DFT results

According to DFT (PBEsol), Mg$_2$STe (space group #156) has a cell volume V of 110.0 Å³ and a number of formula units Z of 1.